Calculated properties

When substitutional lanthanum on the strontium site (La(Sr)) in perovskite SrSnO₃ in Pnma (in the growth that favours it most) is calculated with r²SCAN with HSE06 band edges (remark: further charges may be stable), the defect formation enthalpy with the Fermi energy at midgap is -1.35 eV.
When interstitial hydrogen (Hᵢ) in CuAlSnSe₄ in I-4 (in the growth that favours it most) is calculated with r²SCAN+rVV10 with HSE06 band edges (remark: further charges may be stable), the defect formation enthalpy with the Fermi energy at midgap is 1.46 eV.
We ran r²SCAN with HSE06 band edges on a vacancy on the calcium sublattice (V(Ca)) in orthorhombic Ca₃AsN (site 8d at 0.22 0.02 0.72, in the growth that favours it most) (remark: further charges may be stable) and found that its defect formation enthalpy with the Fermi energy at midgap is 1.35 eV.
We ran r²SCAN with HSE06 band edges on a vacancy on the magnesium sublattice (V(Mg)) in MgZnS₂ in P-4m2 (in the growth that favours it most) (remark: further charges may be stable) and found that its defect formation enthalpy with the Fermi energy at midgap is 1.77 eV.
We ran r²SCAN with HSE06 band edges on substitutional fluorine on the oxygen site (F(O)) in CaY₂O₄ in Cmcm (site 4c at 0 0.47 0.25, in the growth that favours it most) (remark: further charges may be stable) and found that its defect formation enthalpy with the Fermi energy at midgap is -1.87 eV.
When substitutional cobalt on the antimony site (Co(Sb)) in BaSb₂Se₄ in P2₁/c (site 4e at 0.4 0.03 0.59, in the growth that favours it most) is calculated with r²SCAN+rVV10 with HSE06 band edges, the defect formation enthalpy with the Fermi energy at midgap is 0.31 eV.
When substitutional sulfur on the chlorine site (S(Cl)) in AuCl in I4₁/amd (in equilibrium with the phases into which the crystal would decompose) is calculated with r²SCAN+rVV10 with HSE06 band edges, the defect formation enthalpy with the Fermi energy at midgap is 0.76 eV.
We ran r²SCAN+rVV10 with HSE06 band edges on a vacancy on the sulfur sublattice (V(S)) in K₂AgSbS₄ in Pnn2 (site 4c at 0.22 0.58 0.64, in the growth that favours it most) (remark: further charges may be stable) and found that its defect formation enthalpy with the Fermi energy at midgap is 0.69 eV.
We ran r²SCAN with HSE06 band edges on substitutional zirconium on the scandium site (Zr(Sc)) in BiScO₃ in R3c (in the growth that favours it most) (remark: further charges may be stable) and found that its defect formation enthalpy with the Fermi energy at midgap is -0.07 eV.
We ran r²SCAN with HSE06 band edges on interstitial hydrogen (Hᵢ) in K₂LiAlP₂ in Ibam (in the growth that favours it most) and found that its defect formation enthalpy with the Fermi energy at midgap is 1.61 eV.
When rubidium on the cadmium site (Rb(Cd)) in RbCdCl₃ in Pnma (in the growth that favours it most) is calculated with r²SCAN+rVV10 with HSE06 band edges (remark: further charges may be stable), the defect formation enthalpy with the Fermi energy at midgap is 0.98 eV.
When substitutional phosphorus on the nitrogen site (P(N)) in Ca(N₃)₂ in Fddd (site 16g at 0.12 0.12 0.5, in equilibrium with the phases into which the crystal would decompose) is calculated with r²SCAN with HSE06 band edges, the defect formation enthalpy with the Fermi energy at midgap is 4.94 eV.
We ran r²SCAN with HSE06 band edges on interstitial hydrogen (Hᵢ) in Cu₂In₂TeS₃ in C2 (in the growth that favours it most) (remark: further charges may be stable) and found that its defect formation enthalpy with the Fermi energy at midgap is 1.33 eV.
We ran r²SCAN with HSE06 band edges on a vacancy on the calcium sublattice (V(Ca)) in CaAlSiO₄F in C2/c (in the growth that favours it most) and found that its defect formation enthalpy with the Fermi energy at midgap is 0.30 eV.
We ran r²SCAN+rVV10 with HSE06 band edges on Sb on Te's site in YAgTe2 in P-421m (in the growth that favours it most) and found that its defect formation enthalpy with the Fermi energy at midgap is 1.09 eV.
When substitutional phosphorus on the sulfur site (P(S)) in tungstenite (WS₂) in P6₃/mmc (in the growth that favours it most) is calculated with r²SCAN+rVV10 with HSE06 band edges, the defect formation enthalpy with the Fermi energy at midgap is 0.53 eV.
When a vacancy on the lithium sublattice (V(Li)) in LiSi₂N₃ in Cmc2₁ (in the growth that favours it most) is calculated with r²SCAN with HSE06 band edges (remark: further charges may be stable), the defect formation enthalpy with the Fermi energy at midgap is 0.49 eV.
When As on Se's site in CdGa4As4Se in R3m (in the growth that favours it most) is calculated with r²SCAN with HSE06 band edges, the defect formation enthalpy with the Fermi energy at midgap is 0.38 eV.
When substitutional chlorine on the sulfur site (Cl(S)) in PtS₂ in R-3m (in the growth that favours it most) is calculated with r²SCAN+rVV10 with HSE06 band edges, the defect formation enthalpy with the Fermi energy at midgap is 1.16 eV.
We ran r²SCAN+rVV10 with HSE06 band edges on F on Se's site in W2SeS3 in Pm (in the growth that favours it most) and found that its defect formation enthalpy with the Fermi energy at midgap is 1.78 eV.
We ran r²SCAN with HSE06 band edges on P on Si's site in SiC in P3m1 (site 1b at 1/3 2/3 0.6, in the growth that favours it most) and found that its defect formation enthalpy with the Fermi energy at midgap is -0.10 eV.
We ran r²SCAN with HSE06 band edges on Ge on Si's site in Be2GeSiAs4 in I-4 (in the growth that favours it most) and found that its defect formation enthalpy with the Fermi energy at midgap is 0.01 eV.
We ran r²SCAN+rVV10 with HSE06 band edges on interstitial hydrogen (Hᵢ) in AcBi₃S₆ in P2₁/m (in the growth that favours it most) and found that its defect formation enthalpy with the Fermi energy at midgap is 0.90 eV.
We ran r²SCAN+rVV10 with HSE06 band edges on sulfur on the tungsten site (S(W)) in WSeS in P-3m1 (in the growth that favours it most) and found that its defect formation enthalpy with the Fermi energy at midgap is 4.00 eV.